Calculated properties

CeCo11Os in Imm2 by DFT-PBE -> total magnetic moment per atom 1.29 μB per atom
LiFeScS3 in C2/m by r2SCAN+rVV10 -> total magnetic moment per atom 0.00 μB per atom
Ba2Sn in Pnma by hybrid DFT (HSE06) -> total magnetic moment per atom 0.00 μB per atom
CaY2Te3 in P63/mmc by r2SCAN+rVV10 -> total magnetic moment per atom 0.00 μB per atom
CuScTe2 in Fd-3m by hybrid DFT (HSE06) -> total magnetic moment per atom 0.00 μB per atom
CdAs2O6 in P-31m by DFT-PBE -> total magnetic moment per atom 0.00 μB per atom
MgO2 in Pnnm by r2SCAN+rVV10 -> total magnetic moment per atom 0.00 μB per atom
CoOsIr in P-3m1 by DFT-PBEsol -> total magnetic moment per atom 0.01 μB per atom
rhombohedral KIO3 by DFT (r2SCAN) -> total magnetic moment per atom 0.00 μB per atom
NdInSb2 in C2221 by r2SCAN+rVV10 (remark: 4f moments left out) -> total magnetic moment per atom 0.00 μB per atom
Tl2NbVO6 in Imm2 by DFT (r2SCAN) -> total magnetic moment per atom 0.00 μB per atom
Ca2C2NCl in P21/m by DFT (r2SCAN) -> total magnetic moment per atom 0.00 μB per atom
Si3O4BrCl3 in C2 by DFT (r2SCAN) -> total magnetic moment per atom 0.00 μB per atom
ThIrBr in P-3m1 by r2SCAN+rVV10 -> total magnetic moment per atom 0.00 μB per atom
TiAlGe in I41/amd by DFT (r2SCAN) -> total magnetic moment per atom 0.00 μB per atom
La2MoO6 in I-42m by r2SCAN+rVV10 -> total magnetic moment per atom 0.00 μB per atom
Na2PdF6 in P321 by DFT (r2SCAN) -> total magnetic moment per atom 0.00 μB per atom
ZnPtF6 in R-3 by PBE0 -> total magnetic moment per atom 0.00 μB per atom
CaCuOBr in R-3m by DFT (r2SCAN) -> total magnetic moment per atom 0.00 μB per atom
foordite SnNb2O6 by hybrid DFT (HSE06) -> total magnetic moment per atom 0.00 μB per atom
TlBiHgF6 in P-6 by hybrid DFT (HSE06) -> total magnetic moment per atom 0.00 μB per atom
KSrPt2P2 in P-6m2 by DFT (r2SCAN) -> total magnetic moment per atom 0.00 μB per atom
RbAlSbCl7 in Cc by DFT-PBE -> total magnetic moment per atom 0.00 μB per atom
ordered K2Mg0.5Zn0.5O2 in Pban by DFT (r2SCAN) -> total magnetic moment per atom 0.00 μB per atom